DFT results

| Formula | Space group | Case | Theory | Remark | Result |
|---|---|---|---|---|---|
| WCrAs4 | C2/m | - | DFT (r2SCAN) | - | net spin moment 0.0 μ_B/atom |
| rhombohedral Na₂SrSn₃O₈ | No. 160 | - | r2SCAN + SOC | - | valence-band spin-splitting energy 0.00 meV; conduction-band spin splitting 0.00 meV |
| orthorhombic Sc₃NiC₄ | No. 71 | - | DFT (r2SCAN) | - | unscreened free-carrier plasma energy ħω_p 2.65 eV; minimum unscreened ħω_p over polarizations 1.61 eV; first (lowest) plasmon energy 13.13 eV; plasmonic quality factor −ε1/ε2 at 633 nm 0.16; percentage of solar radiation absorbed by an opaque slab 52 %; T_vis of a 10 nm film 45 % |
| tetragonal Ba₂LaNbO₆ | No. 87 | -0.8% uniaxial strain along [100] | DFT-PBEsol | - | strain energy per atom 0.385 meV/atom; uniaxial stress (tension positive) -0.976 GPa |
| tetragonal SrRh₄As₃ | No. 123 | - | DFT (r2SCAN) | - | compression modulus 108 GPa |
| BaTiO₃(100) (Amm2)/SrS₂(112) (I4/mcm) interface | - | - | r2SCAN+rVV10 with HSE06 band edges | - | valence band offset Ev(film) − Ev(substrate) -3.12 eV; conduction band offset Ec(film) − Ec(substrate) -1.98 eV |
| orthorhombic Au₂O(SeO₃)₂ | No. 32 | Auᵢ | r2SCAN+rVV10 with HSE06 band edges | - | no-phonon line energy for hole trapping by the defect in charge state 0 2.26 eV; lattice reorganization energy λ (h⁺ capture, initial q = 0) 0.91 eV; average phonon energy for hole capture in charge state 0 33 meV; classical barrier for nonradiative hole capture in charge state 0 0.50 eV; photoluminescence peak energy for radiative recombination of a valence-band hole with the defect in charge state 0 1.35 eV; luminescence band width at 300 K for capture of a hole by the defect with charge 0 0.54 eV |
| HfCuGe | P-6m2 | - | DFT-PBEsol | doubtful: it relaxed to a cell whose proportions differ from the given one's by over 8% | ΔEf -0.5 eV atom⁻¹ |
| GaAl5N6 | Amm2 | neutral N vacancy (site 2 of 6), 48-atom cell | sX-LDA | - | calculated maximum gap around the Fermi energy 2.231 eV; calculated highest occupied to lowest unoccupied eigenvalue gap 0.561 eV; net spin magnetic moment per cell 1 μ_B; largest local spin magnetic moment μ_spin 0.099 μ_B |
| MgAl2SiN4 | Pmn21 | (010) surface | DFT (r2SCAN) | - | surface energy γ 2.1 J/m² |
| NbB₂(101̄1) (P6/mmm) on a Cu(111) (Fm3̄m) substrate, coincidence cell 2 | - | - | r2SCAN+rVV10 | - | interfacial work of separation 3.24 J/m²; shortest nearest-neighbour distance across the interface 2.11 angstrom; ΔΦ (film relative to the substrate) -0.534 eV |
| BaIn4 | I4/mmm | (101) surface, ending in In over In and In | DFT (r2SCAN) | - | workfunction 4.2 eV |
| 1L-MoTeS/1L-MoTe₂ | - | - | r2SCAN+rVV10 | - | binding energy per unit area 17.9 meV Å⁻²; interface spacing 3.57 angstrom; interface dipole Δ 0.211 eV |
| triclinic BiSbCl₆ | No. 1 | - | r2SCAN+rVV10 shifted to the HSE06 gap | - | photon energy at which the direct absorption coefficient reaches 1 μm⁻¹ 3.61 eV; calculated absorption edge offset above Eg 0.17 eV; photon energy at which the direct absorption coefficient reaches 10 μm⁻¹ 4.03 eV; 589 nm absorption coefficient due to k-conserving transitions 0.00 per μm; ideal solar cell efficiency η (thickness L = 0.5 μm, direct absorption) 0.8 % |
| tetragonal Ba₂Pt₃AgGe₄ | No. 115 | - | DFT (r2SCAN) | - | Ba 5d projected DOS at the Fermi level (states/eV per Ba atom) 0.50; Pt 5d projected DOS at the Fermi level (states/eV per Pt atom) 0.32; Ag 4d projected DOS at the Fermi level (states/eV per Ag atom) 0.11; Ge 4s projected DOS at the Fermi level (states/eV per Ge atom) 0.042; Ge 4p projected DOS at the Fermi level (states/eV per Ge atom) 0.58 |
| In-Sn-W-O glass (cation ratio In:Sn:W = 42:40:18) | - | - | r2SCAN+rVV10 | a learned potential made the glass; this method failed its lab check; its conductivities tend to be low | kAF (T = 100 K) 0.385 W m⁻¹ K⁻¹; kAF (T = 150 K) 0.503 W m⁻¹ K⁻¹; kAF (T = 200 K) 0.584 W m⁻¹ K⁻¹; kAF (T = 250 K) 0.641 W m⁻¹ K⁻¹; kAF (T = 400 K) 0.733 W m⁻¹ K⁻¹; kAF (T = 500 K) 0.761 W m⁻¹ K⁻¹ |